DFT results

* film of Fe2B(101) on Cu3PSe4(110): r²SCAN+rVV10 shortest distance across 2.07 Å, interface dipole -0.50 eV